Q: What does PBEsol + spin-orbit coupling give for orthorhombic PtMo (Pmma)?
A: The maximum phonon energy is 31 meV.

Task: estimate the DFT (r2SCAN) result for SrPdP (P63/mmc).
Answer: maximum phonon energy 38 meV